According to r²SCAN, Au<sub>3</sub>Cu<sub>12</sub>Pt in P4/mmm has a formation energy of -0.08 eV per atom.
According to r²SCAN, the (201) surface plane of GeTi in P2<sub>1</sub>3 has a surface energy of 1.15 J/m².
At the GGA-PBEsol level, Cu<sub>3</sub>S<sub>2</sub> in R3m shows a formation energy of -0.18 eV per atom.
According to r²SCAN+rVV10, CuKMnTe<sub>3</sub> in P2<sub>1</sub>/m has a quadrupole coupling size (Cu) of 7.77 MHz, a highest NQR line (Cu) of 4.14 MHz, a field gradient Vzz (Mn) of 0.70 ×10²¹ V/m², a field gradient's asymmetry (Mn) of 0.58, a quadrupole coupling size (Mn) of 5.57 MHz and a highest NQR line (Mn) of 1.58 MHz.
At the r²SCAN level, Ge<sub>3</sub>S<sub>4</sub>Sc<sub>8</sub>Se in R-3m shows a states at the Fermi level of 0.24 per eV per atom.
At the r²SCAN level, Cu2TeS3 in Cc shows an elastic constant (C44) of 23.5 GPa, an elastic constant (C55) of 9.4 GPa, an elastic constant (C66) of 33.4 GPa, an elastic constant (C15) of 4.6 GPa, an elastic constant (C25) of -4.1 GPa and an elastic constant (C35) of -7.0 GPa.
At the GGA-PBEsol level, In<sub>Si</sub> in CrB-type SiY in Cmcm (1 in 16) shows a density of states within about 0.4 eV of the Fermi level of 0.561 states/eV per atom.
At the r²SCAN with HSE06 band edges level, V<sub>Ba</sub> in As<sub>2</sub>Ba<sub>3</sub>O<sub>8</sub> in R-3m (site 6c at 0 0 0.21) shows an emission width at 300 K (electron capture at charge -1) of 0.76 eV.
According to r²SCAN, the 189Os Mössbauer spectrum of Ra2AcOsO6 in Fm-3m has an isomer shift against a source of ¹⁸⁹Ir (Os) of -0.20 mm/s.
According to HSE, CuMg2AlTe4 in I-42m has a theoretical least direct gap of 2.54 eV and a theoretical band gap with spin-orbit coupling of 2.32 eV.
According to GGA-PBEsol, Hg<sub>2</sub>MgTe<sub>4</sub>Zn in Pmm2 (-3% uniaxial strain along [001], other dimensions held) has a hole mass (harmonic mean over directions) of 0.109 m_e, an energy relative to the unstrained cell of 5.060 meV/atom and a uniaxial stress, positive in tension of -1.641 GPa.
According to r²SCAN, HLiNd<sub>2</sub>O<sub>3</sub> in Immm (at 300 K) has a lattice thermal conductivity of 5.4 W/(m K), an isotopically pure lattice thermal conductivity of 5.5 W/(m K), a lattice thermal conductivity in 100 nm grains of 3.7 W/(m K), a lattice thermal diffusivity of 2.1 mm²/s and an isochoric heat capacity of 2.59 MJ/(m³ K).
According to HSE, As<sub>4</sub>GeHfSn<sub>2</sub> in Cm has a theoretical band gap of 0.74 eV.
At the r²SCAN level, LaLuO<sub>3</sub> in P2/c (2 + 2 superlattice) shows a volume of 14.5 Å³ per atom.
At the r²SCAN+SOC level, p-type transport in As<sub>2</sub>BaCaMg in Cmc2<sub>1</sub> (remark: The undoped crystal's own electrons and holes change the coefficient by 10 μV/K or more up to 10¹⁸ per cm³ at 900 K, and the second set's often at heavier doping and lower temperature too. Those values hang on the gap, and on giving electrons and holes the same relaxation time. r2SCAN usually makes a gap too narrow. HSE06 gives these bands a gap of 1.19 eV) shows a Seebeck coefficient at 300 K (doping 1e+18 per cm³) of 410 μV/K, a Seebeck coefficient at 300 K (doping 1e+19 per cm³) of 221 μV/K, a Seebeck coefficient at 300 K (doping 1e+20 per cm³) of 84 μV/K and a Seebeck coefficient at 300 K (doping 1e+21 per cm³) of 29 μV/K.
At the r²SCAN+rVV10 level, SbY<sub>3</sub> in P4<sub>2</sub>/n shows a density of 5.43 g/cm³.